First-principles data

Crystal; Symmetry; Method; Remark; Result
Ca1 Co1 O3; Cmcm; DFT (r2SCAN); the magnetic order is undecided; magnetic moment 1.0 μB per formula unit
As1 Be1 S3 Tl1; Cmce; r²SCAN+rVV10; -; total magnetization 0.00 μB per formula unit
Cr1 O5 Se1; P1̄; DFT (r2SCAN); -; magnetic moment 0.00 μB/formula unit
Fe2 Lu1 O4; R3̄m; vdW-DF3-opt2; in its own antiferromagnetic order; magnetic moment 0.00 μB/formula unit
Cr1 O8 P2 Th1; P1̄; r²SCAN+U; -; total spin moment per formula unit 0.00 μB
Ga1 O3 Ti1; R3c; DFT-PBEsol; another spin order may be lower; total magnetic moment 0.99 μB/formula unit
TiTaW3Hg; P4/nmm; DFT (r2SCAN); -; magnetic moment 0.00 μB/formula unit
CuC₂N₄H₃; P2₁/c; r²SCAN+rVV10; -; magnetic moment 0.00 μB per formula unit